crystal  space group  functional  result
Mg3Al14O24  Cm  r2SCAN meta-GGA  elastic constant (C46) -31.0 GPa
monoclinic K$_2$Na$_2$Nd$_4$Nb$_2$O$_{13}$  C2/c  r2SCAN meta-GGA  elastic constant (C11) 132 GPa; elastic constant (C12) 52.6 GPa; elastic constant (C13) 62.1 GPa; elastic constant (C22) 196 GPa; elastic constant (C23) 49.8 GPa; elastic constant (C33) 161 GPa